First-principles data

- monoclinic MgB₂S₄O₁₆ (No. 15): DFT (r2SCAN) G-modulus 26.8 GPa, Young's modulus E 64.1 GPa, transverse contraction ratio 0.20, density 2.63 g/cm³, inverse volume compressibility 33.3 GPa, A_U 0.81
- BaSr3Zn4 (P4/mmm): DFT (r2SCAN) (remark: metallic, and in good metals electrons carry most of the heat) K/G 1.49, speed of longitudinal sound waves 3.34 km/s, sound velocity v_T (shear mode) 1.99 km/s, Debye sound velocity v_D 2.20 km/s, Debye temperature (Θ_D) 210 K, amorphous limit of the lattice thermal conductivity 0.42 W/m·K
- ZnInAsTe (R3m), As vacancy: r2SCAN+rVV10 with HSE06 band edges (remark: further charges may be stable) full width at half maximum of the emission band at 300 K for electron capture at charge 0 0.25 eV
- hexagonal Zr₃PtAl₃Ge₂ (No. 189): DFT (r2SCAN) absorptive part ε_2 of the interband dielectric function averaged from 800 to 2500 nm 28
- tetragonal MoRh₆In (No. 123): DFT (r2SCAN) average volume of molybdenum atoms by Bader partitioning 12.3 Å^3, average volume of rhodium atoms by Bader partitioning 15.1 Å^3, average volume of indium atoms by Bader partitioning 13.7 Å^3
- P6/mmm YCu5(10-10) on Fm-3m HfO2(111): r2SCAN+rVV10 with HSE06 band edges (remark: this method failed a lab check: a barrier's change between two metals on one substrate) n-type barrier height 1.02 eV, p-type barrier height 4.41 eV
- tetragonal ordered Al₀.₅In₀.₅N (No. 115), +1% strain applied along the [100] axis: r2SCAN+D3(BJ) lowest ω_opt(Γ) (< 0 if imaginary) 211.4 1/cm, average high-frequency dielectric constant 5.644, isotropically averaged refractive index n(λ → ∞) 2.376
- orthorhombic Li₄CaB₁₀O₁₆(OH)₄ (No. 30), O vacancy (VO), crystallographic site 4c, frac. coords. [0.39, 0.09, 0.06]: r2SCAN with HSE06 band edges (remark: further charges may be stable) ZPL energy for electron capture by the +2 charge state 3.57 eV, classical barrier for nonradiative electron capture in the +2 charge state 0.03 eV